Computed values

Formula  Space group  Method  Result
Mn4SnH2Si4B2O18  P-1  HSE06 hybrid DFT  sizes of the largest moments within atomic spheres (Mn) 4.25 μB
A-site-ordered perovskite NaCu3V4O12  -  HSE06 hybrid DFT  sizes of the largest moments within atomic spheres (V) 0.75 μB; sizes of the largest moments within atomic spheres (Cu) 0.70 μB